Simulation summary

Compound; Symmetry; measured; Method; Bulk modulus K [GPa]
gray arsenic; -; bulk modulus 63.1 GPa (298 K); PBE, Reuss's bound, as under hydrostatic pressure; 26
Cu4 In1; I4/m, No. 87; -; r²SCAN; 132
AlB2-type magnesium diboride; -; bulk modulus 147.2 GPa; PET-OMat, Reuss's bound at 300 K, on a structure that the potential relaxed and DFT didn't; 136
Ba3 O9 Sc4; R-3, No. 148; -; r²SCAN; 132